Computed values

* KCuRuF6 [C2], 99Ru Mössbauer spectroscopy: r²SCAN δ_IS (Ru, rel. to Ru metal) -0.69 mm/s, Ru Mössbauer quadrupole coupling constant e²qQ -1.49 mm/s, principal EFG component V_zz at the Ru site -19.3 ×10²¹ V/m², η_Q(Ru) 0.10
* Zr3Ru2Cu [P4/mmm], 99Ru Mössbauer spectroscopy: r²SCAN δ_IS (Ru, rel. to Ru metal) 0.01 mm/s, Ru Mössbauer quadrupole coupling constant e²qQ -0.01 mm/s, principal EFG component V_zz at the Ru site -0.141 ×10²¹ V/m², η_Q(Ru) 0.00
* MnRuP [P21/c], 99Ru Mössbauer spectrum: r²SCAN δ_IS (Ru, rel. to Ru metal) -0.62 mm/s, Ru Mössbauer quadrupole coupling constant e²qQ -0.19 mm/s, principal EFG component V_zz at the Ru site -2.40 ×10²¹ V/m², η_Q(Ru) 0.73
* TbRu3B2 [P6/mmm], 99Ru Mössbauer spectroscopy: r²SCAN δ_IS (Ru, rel. to Ru metal) -0.17 mm/s, Ru Mössbauer quadrupole coupling constant e²qQ -0.52 mm/s, principal EFG component V_zz at the Ru site -6.70 ×10²¹ V/m², η_Q(Ru) 0.81
* Zr6RuBr15 [Im-3m], 99Ru Mössbauer spectrum: r²SCAN+rVV10 δ_IS (Ru, rel. to Ru metal) 0.75 mm/s, Ru Mössbauer quadrupole coupling constant e²qQ 0.00 mm/s
* CrNiRuRh [Pmmm], 99Ru Mössbauer spectrum: r²SCAN δ_IS (Ru, rel. to Ru metal) 0.00 mm/s, Ru Mössbauer quadrupole coupling constant e²qQ -0.25 mm/s, principal EFG component V_zz at the Ru site -3.26 ×10²¹ V/m², η_Q(Ru) 0.97
* Mg3RuPd2In3 [P-62m], 99Ru Mössbauer spectroscopy: r²SCAN δ_IS (Ru, rel. to Ru metal) -0.56 mm/s, Ru Mössbauer quadrupole coupling constant e²qQ 0.05 mm/s, principal EFG component V_zz at the Ru site 0.68 ×10²¹ V/m², η_Q(Ru) 0.00
* RuH2Cl6 [C2/c], 99Ru Mössbauer spectroscopy: r²SCAN+rVV10 δ_IS (Ru, rel. to Ru metal) -0.39 mm/s, Ru Mössbauer quadrupole coupling constant e²qQ 1.15 mm/s, principal EFG component V_zz at the Ru site 14.8 ×10²¹ V/m², η_Q(Ru) 0.30
* ScNi2RuB [P4/mmm], 99Ru Mössbauer spectroscopy: r²SCAN δ_IS (Ru, rel. to Ru metal) -0.23 mm/s, Ru Mössbauer quadrupole coupling constant e²qQ -0.73 mm/s, principal EFG component V_zz at the Ru site -9.38 ×10²¹ V/m², η_Q(Ru) 0.00
* Y2Ru2Zn [Immm], 99Ru Mössbauer spectrum: r²SCAN δ_IS (Ru, rel. to Ru metal) 0.13 mm/s, Ru Mössbauer quadrupole coupling constant e²qQ 0.32 mm/s, principal EFG component V_zz at the Ru site 4.09 ×10²¹ V/m², η_Q(Ru) 0.76
* EuRuB4 [Pbam], 99Ru Mössbauer spectrum: r²SCAN δ_IS (Ru, rel. to Ru metal) -0.20 mm/s, Ru Mössbauer quadrupole coupling constant e²qQ 0.29 mm/s, principal EFG component V_zz at the Ru site 3.70 ×10²¹ V/m², η_Q(Ru) 0.23